Crystal	Symmetry	System	Functional	Remark	Result
As3GeHf4	No. 164	-	DFT-r2SCAN	-	reflectance dip wavelength 410 nm; reflectance at the local minimum of the reflection spectrum 36 %
AsCuF5	No. 15	-	r2SCAN+rVV10	-	hole DOS effective mass 6.5 m_e; effective DOS Nv (T = 300 K) 4.2e+20 per cm³; spacing between the uppermost valence band and the next one of like spin 0.25 eV
C2HfTi2	No. 166	-	DFT-r2SCAN	-	minimum titanium–carbon bond distance d_min 2.11 angstrom; minimum hafnium–carbon bond distance d_min 2.31 angstrom
CaO6RuSrY	No. 4	-	DFT-r2SCAN	-	G 73 GPa; Young's modulus E 188 GPa
Tl2Te3 (dithallium tritelluride)	No. 15	(10-1) facet, Te-terminated, with Tl beneath, from the bulk band edges	DFT-HSE06	-	surface ionisation energy 4.85 eV
B4YZr	No. 191	superlattice period 1 + 1	DFT-PBEsol	-	elastic stiffness c33 393.4 GPa; elastic stiffness c44 213.0 GPa; direction-averaged ωp 5.234 eV; free-carrier plasma energy in the ab plane 5.452 eV; unscreened plasma frequency along c 4.769 eV; orientationally averaged ρλ figure of merit 12.66 10⁻¹⁶ Ω m²
hexagonal CdSe (10-10) with an orthorhombic IrSi (011) overlayer	-	-	r2SCAN+rVV10	this method failed a lab check: work of separation	separation work 1.04 J/m^2
Co3NbPtTa	No. 160	-	DFT-PBEsol	-	computed electronic band gap 0.00 eV
Bi2Ca2KNa	No. 99	-	r2SCAN+rVV10	-	computed min. direct gap 1.30 eV; computed band gap including spin-orbit coupling 0.89 eV
Ca3MgO4	No. 47	-	DFT-r2SCAN	has imaginary modes	ion-clamped dielectric constant 3.47; refractive index (RI) 1.86; birefringence 0.004; reflectance R (hν < Eg) 0.091; electronic contribution to the polarizability 11.0 Å³ per formula unit; wavenumber of the highest-lying longitudinal polar phonon 614 cm-1
CaO2	Immm	at 2.5 GPa	DFT-PBEsol	without LO-TO splitting	ω_max(Γ) 919 cm-1
Cs2Li14O14Pb3	No. 71	holes in the valence band	r2SCAN + spin-orbit coupling	-	thermoelectric power at 300 K and a carrier density of 1e+18 cm⁻³ 708 uV/K; thermoelectric power at 300 K and a carrier density of 1e+19 cm⁻³ 510 uV/K; thermoelectric power at 300 K and a carrier density of 1e+20 cm⁻³ 313 uV/K; thermoelectric power at 300 K and a carrier density of 1e+21 cm⁻³ 132 uV/K
β-Ga2O3	C2/m	Ca on Ga's site next to Li on Ga's site	PBE0	-	ε(0/−) − Ev 2.03 eV; ε(−/2−) − Ev 2.58 eV; ε(2−/3−) − Ev 2.99 eV
KNaNdTaO5	P4/nmm	-	r2SCANh	4f levels left out	computed min. direct gap 4.76 eV; computed band gap including spin-orbit coupling 4.76 eV
Co2Sn3Zr3	No. 189	-	DFT-PBEsol	-	mean density of states in a window of roughly ±0.2 eV centred on EF 0.699 states/eV per atom
Al4CeCo	No. 51	-	DFT-r2SCAN	-	E above hull 5 meV per atom; E_coh 4.33 eV/atom; D_calc 4.85 g/cm3